First-principles data

Crystal, Space group, Theory, Energy above the convex hull [meV/atom], D_calc [g/cm³], Formation energy with SOC [eV per atom]
TiV3Sb2(PO4)6, P1, r²SCAN+U, 62, 3.54, -2.416